Computed values

[r2SCAN] Na3Bi(AsO4)(BO3) [No. 11]: mean Bader charge on sodium atoms = 0.89 e, mean Bader charge on bismuth atoms = 1.98 e, mean Bader charge on boron atoms = 2.39 e, mean Bader charge on arsenic atoms = 2.78 e, mean Bader charge on oxygen atoms = -1.40 e
[r2SCAN] Y3IrAl3SnSi [No. 174]: mean Bader charge on yttrium atoms = 1.59 e, mean Bader charge on iridium atoms = -4.19 e, mean Bader charge on aluminum atoms = 1.29 e, mean Bader charge on tin atoms = -2.13 e, mean Bader charge on silicon atoms = -2.33 e